Simulation summary

When trigonal BaSb2O6 (10-11) covered by monoclinic ScNbO4 (010) is calculated with r²SCAN+rVV10, the W_sep is 1.22 J/m², the minimum atom–atom distance between film and substrate is 1.99 Å and the interface dipole barrier is 0.530 eV.